Computed values

## cubic rubidium hexaiodostannate [Fm-3m, no. 225]
r2SCAN+SOC results
remark: The undoped crystal's own electrons and holes change the coefficient by 10 μV/K or more up to 10¹⁹ per cm³ at 300 K, up to 10²⁰ at 600 K and up to 10²⁰ at 900 K, and the second set's often at heavier doping and lower temperature too. Those values, of which some even have their sign reversed, hang on the gap, and on giving electrons and holes the same relaxation time. r2SCAN usually makes a gap too narrow. HSE06 gives these bands a gap of 0.56 eV
undoped Seebeck coefficient (300 K): -132 μV/K
undoped Seebeck coefficient (600 K): -83 μV/K
undoped Seebeck coefficient (900 K): -73 μV/K

## 1T-platinum diselenide
r2SCAN+SOC results
remark: The undoped crystal's own electrons and holes change the coefficient by 10 μV/K or more up to 10²⁰ per cm³ at 300 K, up to 10²⁰ at 600 K and up to 10²¹ at 900 K, and the second set's often at heavier doping and lower temperature too. Those values, of which some even have their sign reversed, hang on the overlap, and on giving electrons and holes the same relaxation time. r2SCAN can close a real gap. HSE06 gives these bands no gap
undoped Seebeck coefficient (300 K): -56 μV/K
undoped Seebeck coefficient (600 K): -83 μV/K
undoped Seebeck coefficient (900 K): -81 μV/K

## tetragonal CuGaI4 [I-4, no. 82]
r2SCAN+SOC results
undoped Seebeck coefficient (a, 900 K): -357 μV/K
undoped Seebeck coefficient (c, 900 K): 373 μV/K

## monoclinic YScO2Te [P21/m, no. 11]
r2SCAN+SOC results
undoped Seebeck coefficient (best conducting, 900 K): 646 μV/K
undoped Seebeck coefficient (second, 900 K): -484 μV/K
undoped Seebeck coefficient (third, 900 K): -646 μV/K